Calculated properties

compound; symmetry; functional; states at the Fermi level [per eV per atom]
MgCu2-type Al₂Sc; -; r²SCAN; 0.57
Zr₄Hf₃MgN₈; No. 166; r²SCAN; 0.27